First-principles data

With r2SCAN, we obtain for ZrPd$_6$Te in P4/mmm a distance to the convex hull of 57 meV atom⁻¹, a cohesive energy of 4.59 eV atom⁻¹, a DOS at the Fermi level of 0.52 per eV per atom, a γ$_{bare}$ of 9.92 mJ/(mol K²), a density of 10.82 g/cm3 and a formation energy E$_f$ calculated with spin–orbit coupling (SOC) of -0.515 eV atom⁻¹. With r2SCAN, we obtain for Ta$_4$VRu$_3$ in P4/mmm a distance to the convex hull of 5 meV atom⁻¹, a cohesive energy of 7.32 eV atom⁻¹, a DOS at the Fermi level of 0.50 per eV per atom, a γ$_{bare}$ of 9.44 mJ/(mol K²), a density of 14.37 g/cm3 and a formation energy E$_f$ calculated with spin–orbit coupling (SOC) of -0.408 eV atom⁻¹.